First-principles data

Li2HgPb in P63/mmc, no. 194 / WC / volume of the conventional unit cell (8 atoms): 180.6 Å³
Ag2AuIn3Sn2 in Pm, no. 6 / DFT (PBE) / cell volume: 196.4 Å³ / number of atoms in the cell: 8
spinel CoCr2O4 / HSE06 hybrid DFT / conventional cell volume: 577.9 Å³ / number of atoms in the cell: 56 / volume per atom: 10.32 Å³
Sc4YN5 in Immm, no. 71 / r²SCAN+rVV10 / conventional cell volume: 239.7 Å³ / number of atoms in the cell: 20 / volume per atom: 11.99 Å³
Hf6IrN in P-1, no. 2 / r2SCAN meta-GGA / conventional cell volume: 149.1 Å³ / number of formula units Z: 1
Ta2RuCo in P4/mmm / DFT (PBEsol) (remark: not the ground state) / unit cell volume (4 atoms): 58.90 Å³
Mn3Al in Fm-3m, no. 225 / PET-OMat-S (machine-learned potential) (remark: not the ground state) / cell volume V: 191.0 Å³ / number of formula units Z: 4
ZrHf3Si8 in Amm2, no. 38 / DFT (PBE) / volume of the unit cell (24 atoms): 395.6 Å³ / volume per atom: 16.48 Å³
Si3GeS6Se2 in P1 / r²SCAN+D3(BJ) / unit cell volume: 308.6 Å³ / number of formula units Z: 1
Co3GaC in Pm-3m, no. 221 / BLYP / volume of the unit cell (5 atoms): 54.93 Å³
Pb5Bi2O4F8 in Imm2, no. 44 / r²SCAN+rVV10 / cell volume: 646.0 Å³ / number of atoms in the cell: 38
Mo3VSe4Te4 in Pm / r²SCAN+rVV10 / unit cell volume (Z = 1): 279.5 Å³
NaCl-type InSb / DFT-LDA / unit cell volume: 211.5 Å³ / number of atoms in the cell: 8
LaIr2Zn2 in I4/mmm, no. 139 / r2SCAN meta-GGA / unit cell volume (Z = 2): 189.7 Å³ / volume per atom: 18.97 Å³
InCdTiCl6 in P312, no. 149 / r2SCAN meta-GGA / unit cell volume: 259.5 Å³ / number of formula units Z: 1 / volume per atom: 28.83 Å³
Ac2GeCl2 in P-3m1, no. 164 / DFT (PBE) / cell volume: 163.4 Å³ / number of formula units Z: 1